Simulation summary

r²SCAN predicts that filled skutterudite PrRu4Sb12 has a total DOS at the Fermi energy calculated with SOC of 0.47 per eV per atom. HSE06 predicts that Al1 Ru7 in Fmm2, no. 42 has a computed Eg of 0.00 eV.